Formula & Space group & Case & Theory & Result \\
\hline
SnGeSi₄ & No. 119 & -2.25% (001) biaxial strain & r²SCAN0 & calculated band gap 1.38 eV \\
Li₃PS₄ (lithium orthothiophosphate) & No. 217 & - & DFT-PBEsol & volume 17.0 Å³ per atom \\